r2SCAN+U run on Mn2UPuO8 in Cmmm finished: energy above hull (E_hull) = 82 meV atom⁻¹, DOS at the Fermi level = 0.19 per eV per atom, γ_band = 5.4 mJ/(mol K²), mass per unit volume = 7.89 g/cm3, D(E_F) with spin-orbit interaction = 0.16 per eV per atom
DFT-r2SCAN run on Ag2Nb3TeS6 in Amm2 finished: energy above hull (E_hull) = 0.0 meV atom⁻¹, cohesive energy = 4.72 eV per atom, DOS at the Fermi level = 0.33 per eV per atom, γ_band = 9.2 mJ/(mol K²), mass per unit volume = 5.70 g/cm3, spin-orbit-corrected formation energy per atom = -0.969 eV per atom
DFT-r2SCAN run on Hf2Ni4ZnGa in P-3m1 finished: energy above hull (E_hull) = 5 meV atom⁻¹, cohesive energy = 4.97 eV per atom, DOS at the Fermi level = 0.64 per eV per atom, γ_band = 12.16 mJ/(mol K²), mass per unit volume = 10.72 g/cm3, spin-orbit-corrected formation energy per atom = -0.521 eV per atom
r2SCAN+U run on orthorhombic Cu2CrF6 in Pnnm, orthorhombic finished: energy above hull (E_hull) = 67 meV atom⁻¹, DOS at the Fermi level = 0.43 per eV per atom, γ_band = 9.18 mJ/(mol K²), mass per unit volume = 4.26 g/cm3